Computed values

At the Boltzmann equation in the hybrid HSE06 level, GeSiO4 (space group I-4, #82) (temperature: 300) shows an average lattice thermal conductivity at room temperature (HSE06) of 10.5 W/mK, a HSE06-BTE phonon thermal conductivity at room temperature, minimised over all directions of 8.37 W/mK, a HSE06 Boltzmann-transport lattice thermal conductivity anisotropy (highest/lowest direction) at room temperature of 1.38, an avg. phonon linewidth/frequency (300 K, BTE, HSE06) of 2.01 % and a fractional contribution of the wave-like channel to κ_ph at room temperature (BTE, HSE06 force constants) of 2.02 %.